According to r²SCAN, Pd$_2$Sn (space group No. 194) has a volume-normalized absorption cross section of a small nanosphere in water (400–700 nm) of 24 μm²/μm³ and a volume-normalized absorption cross section of a small nanosphere in water (700–1350 nm) of 5.6 μm²/μm³.
According to r²SCAN, NbPd$_2$ (space group No. 139) has a volume-normalized absorption cross section of a small nanosphere in water (400–700 nm) of 6.7 μm²/μm³ and a volume-normalized absorption cross section of a small nanosphere in water (700–1350 nm) of 4.2 μm²/μm³.
According to r²SCAN, CoCuPdS$_4$ (space group No. 74) has a volume-normalized absorption cross section of a small nanosphere in water (400–700 nm) of 14 μm²/μm³ and a volume-normalized absorption cross section of a small nanosphere in water (700–1350 nm) of 3.0 μm²/μm³.
At the r²SCAN level, Ga$_3$LaZn$_9$ (space group No. 12) shows a volume-normalized absorption cross section of a small nanosphere in water (400–700 nm) of 8.1 μm²/μm³ and a volume-normalized absorption cross section of a small nanosphere in water (700–1350 nm) of 2.4 μm²/μm³.